intermetallic Sc4Co3Pt in No. 166 by r2SCAN => permittivity at 633 nm (ε1) 5.1, permittivity at 633 nm (ε2) 20
Au2TiAl in Pmmn by r2SCAN => shear modulus 27.5 GPa, Young's modulus 77.9 GPa
calcium sulfide CaS3 in No. 41 by PBEsol+D3 => lowest optical phonon at the zone centre (negative if imaginary) -52.65 cm⁻¹
hafnium zirconium platinum antimonide Hf2ZrPt4Sb4 in No. 121, hydrogen interstitial (H_i), in the growth that favours it most by r2SCAN with HSE06 band edges => formation energy with Fermi level at valence band top (charge +1) 0.70 eV, formation energy with Fermi level at valence band top (charge 0) 2.13 eV, formation energy with Fermi level at valence band top (charge -1) 2.67 eV